We ran HSE on MnGa(AsO$_{4}$)$_{2}$ in C2/c and found that its magnetic moment per formula unit is 4.00 μB.

When TlPo$_{2}$ in Pnnm is calculated with r2SCAN+rVV10, the net moment is 0.00 μB/formula unit.

When Mg$_{3}$Ag$_{5}$ in P$\bar{4}$m2 is calculated with LDA, the total spin moment is 0.00 μB/formula unit.

When Ba$_{2}$H$_{3}$Cl in P$\bar{3}$m1 is calculated with r²SCAN, the total spin moment is 0.00 μB/formula unit.

When V3As4O15 in P1 is calculated with r2SCAN+U (remark: the magnetic order is undecided), the net moment is 1.00 μB/formula unit.

When hexagonal Ge2Sb2Te5 in P-3m1 is calculated with r2SCAN+D4, the magnetic moment is 0.00 μB per formula unit.

When ErTaO$_{4}$ in I$\bar{4}$m2 is calculated with GGA-PBEsol (remark: another spin order may be lower), the total magnetization is 3.0 μB per formula unit.

When NbCoNiAl in F$\bar{4}$3m is calculated with PBEsol+SOC (remark: doubtful; other calculations of this phase find no net moment), the net moment is 0.54 μB/formula unit.

When AcSn3 in Pm-3m is calculated with LDA, the magnetic moment is 0.00 μB/formula unit.

When V4Fe3W in Im-3m is calculated with r²SCAN (remark: doubtful; another spin order may be lower), the magnetic moment per formula unit is 2.22 μB.

We ran vdW-DF-cx on Rb$_{4}$IrS$_{4}$ in C2/m (remark: not the ground state) and found that its net magnetic moment is 2.73 μB per formula unit.

We ran MS1 on Co$_{3}$Pt$_{2}$PdNi$_{2}$ in Pmmm (remark: another spin order may be lower) and found that its magnetic moment is 8.6 μB/formula unit.

When SrAu$_{2}$SnSe$_{4}$ in I222 is calculated with HSEsol, the total magnetic moment is 0.00 μB/formula unit.

We ran r2SCAN+U on Rb$_{2}$KCrOF$_{5}$ in Fmm2 and found that its magnetic moment is 2.0 μB per formula unit.

We ran LDA+U on Ta$_{2}$VO$_{6}$ in C2/m (remark: other calculations of this phase find no net moment) and found that its magnetic moment is 3.00 μB/formula unit.

When Sr$_{2}$CrO$_{3}$Cl in P4/nmm is calculated with r2SCAN+U, the net moment is 0.00 μB/formula unit.

When GaZrTe in I4/mmm is calculated with r2SCAN+rVV10, the net magnetic moment is 0.00 μB/formula unit.

When CoI$_{2}$ in P4/mmm is calculated with PBE+D3(BJ) (remark: not the ground state), the magnetic moment is 2.21 μB/formula unit.

We ran r2SCAN+rVV10 on BiAsO4 in P21/c and found that its magnetic moment per formula unit is 0.00 μB.

When MoBO4 in I-4, No. 82 is calculated with HSE (remark: another spin order may be lower), the M$_{tot}$ per f.u. is 1.00 μ_B.

We ran r²SCAN on Ba2TiSiP4 in F222 and found that its total spin moment is 0.00 μB/formula unit.

When LiGaSnSe4 in I-4 is calculated with r2SCAN+rVV10, the total magnetic moment is 0.00 μB/formula unit.

We ran r²SCAN on Cu4(PO4)3 in C2/c and found that its M$_{tot}$ per f.u. is 3.00 μ_B.

We ran r²SCAN on Ti$_{3}$V$_{2}$Co$_{2}$B$_{12}$ in Immm and found that its total magnetization is 0.00 μB per formula unit.